Computed values

* CsHg2PuCl8 in P-1: r2SCAN+rVV10 shortest Hg–Cl distance 2.37 Å, shortest Pu–Cl distance 2.66 Å, shortest Cs–Cl distance 3.36 Å